DFT results

compound & symmetry & case & theory & remark & result \\
\hline
tetragonal Co9Si4B2(100) slab & I-42m & 2 Co termination above 2 Si & r²SCAN & - & surface energy γ 2.7 J/m² \\
tetragonal Ba4Zr3TiO12 & P4/mmm & - & HSE06 & - & electronic part of the relative permittivity (εel) 4.49; optical refractive index 2.12; linear birefringence 0.005; electronic zero-frequency reflectivity R(0) 0.129; electronic polarizability αe 36.9 Å³ per formula unit \\
trigonal NaLiZnSe2 & P3m1 & - & HSE06 & - & atomic volume 21 A^3/atom \\
trirutile Ta2VO6 & - & - & r²SCAN & - & largest atomic magnetic moment 2.06 Bohr magnetons; saturation magnetisation μ_0M_s 0.00 T; energy of the lowest non-ferromagnetic order relative to the ferromagnetic state -16 meV per magnetic atom \\
monoclinic Ag2SeS3 & Cc & - & r²SCAN & - & isochoric specific heat capacity (298 K) 0.357 kJ/(kg K) \\
monoclinic Ge5C3 & Cm & under biaxial strain of -1% in the (001) plane & r²SCAN & - & atomic volume 14 A^3/atom \\
BiSc2NbO8 & Cmmm & - & r²SCAN & - & Pugh's ratio B/G 2.11; longitudinal sound velocity vL 7.18 km s⁻¹; transverse elastic wave velocity vt 3.87 km s⁻¹; average elastic wave velocity vm 4.32 km s⁻¹; Debye temperature 556 K; κph,min 1.6 W/(m K) \\
tetragonal TlFe(PO4)2 & I-4m2 & - & HSE06 & - & calculated band-gap energy 3.4 eV \\
triclinic Rb3Pr3P4S16 & P-1 & S vacancy, Wyckoff site 2i, x = 0.27, y = 0.08, z = 0.7 & r²SCAN+rVV10 with HSE06 band edges & further charges may be stable & number of unpaired electrons (q = +2) 0.00; number of unpaired electrons (q = +1) 1; number of unpaired electrons (q = 0) 0.00 \\
monoclinic Cu3Te2S2 & C2/m & - & r²SCAN & - & density of states at the Fermi level 0.50 per eV per atom \\
hexagonal La3AgSiSe7 & P63 & Zr at the La position & DD-RSH-CAM & - & (+/0) thermodynamic transition level above the valence band edge 1.82 eV; (+/0) thermodynamic transition level below the conduction band edge 0.70 eV \\
monoclinic Zr2TiNi3PdAs4 & Pm & - & r²SCAN & - & zz component of the Ti electric-field-gradient tensor in its principal axis system -1.56 ×10²¹ V/m²; EFG asymmetry parameter η at the Ti site 0.83; Ti quadrupolar coupling constant CQ (absolute value) 9.33 MHz; highest Ti NQR frequency 1.85 MHz \\
NbTi2Si2C5 & P3m1 & neutral C-on-Si antisite (site 1 of 2), 30-atom cell & SG4 & - & density of electronic states g(E) within roughly 0.4 eV on either side of the Fermi level 0.291 states/eV per atom \\
tetragonal CuFeSe2(110) slab & P-42m & half a plane of FeSe termination above CuSe & r²SCAN & - & magnetization integrated within the sphere around each topmost Fe atom 3.39 Bohr magnetons \\
tetragonal Y2VZnN & P4/mmm & - & r²SCAN & - & mean net atomic charge of Y from Bader analysis 1.58 e; mean net atomic charge of V from Bader analysis 0.37 e; mean net atomic charge of Zn from Bader analysis -1.57 e; mean net atomic charge of N from Bader analysis -1.95 e \\
hexagonal PdBi & P63/mmc & - & r²SCAN & - & reflectance at 450 nm 59 %; reflectance at 550 nm 68 %; reflectance at 633 nm 73 %; reflectance at 650 nm 74 % \\
tetragonal Au8Sb & I4/mmm & - & SevenNet-l3i5 (machine-learned potential) & - & elastic tensor component C11 115.2 GPa; elastic tensor component C12 118.3 GPa; elastic tensor component C13 113.2 GPa; elastic tensor component C33 128.9 GPa; elastic tensor component C44 0.95 GPa \\
trigonal IrSiSe3 & P-31m & - & r²SCAN+rVV10 & - & total magnetic moment per atom 0.0 Bohr magnetons per atom \\
orthorhombic LaRu2C2 & Fddd & - & r²SCAN & - & wavelength of the reflectance dip 480 nm; reflectance at the local minimum of the reflection spectrum 44 % \\
hexagonal thulium (0001)/4H silicon carbide (0001)B, fit 2 & - & - & r²SCAN+rVV10 with HSE06 band edges & this method failed a lab check: a barrier's change between two metals on one substrate; 4f levels left out & n-type barrier height 1.50 eV; p-type barrier height 1.64 eV \\
tetragonal BiAl2S4 & P4/nnc & at T = 300 K & r²SCAN & - & median group speed of heat-carrying modes in the direction of poorest heat conduction 1.6 km s⁻¹; median relaxation time of heat-carrying phonons along the lowest-κ direction 50 ps \\
rhombohedral In7AlP8 & R3m & - & r²SCAN & - & wavenumber of the lowest-lying optical phonon at the Brillouin zone centre (negative if imaginary) 29.14 cm^-1; direction-averaged lattice contribution to the thermal conductivity at 300 K 34.51 W/(m K); phonon thermal conductivity perpendicular to the c-axis at 300 K 38.24 W/(m K); lattice thermal conductivity in the c direction at 300 K 27.05 W/(m K); orientation-averaged phonon thermal conductivity at 300 K for isotopically pure material 34.70 W/(m K) \\
orthorhombic KCu2VS4 & Ama2 & - & r²SCAN & - & elastic constant C44 9.9 GPa; elastic constant C55 8.2 GPa; elastic constant C66 7.4 GPa \\
orthorhombic Sc3Mg4Au4 & Immm & - & r²SCAN & - & unscreened Drude plasma frequency ħω_p 3.85 eV; smallest principal value of unscreened ħω_p 3.00 eV; ħω of the lowest plasmon 11.02 eV; plasmonic figure of merit −ε′/ε″ at 633 nm 0.64; solar absorptance of an opaque sample 34 %; luminous transmittance T_lum for a 10 nm thin film 31 % \\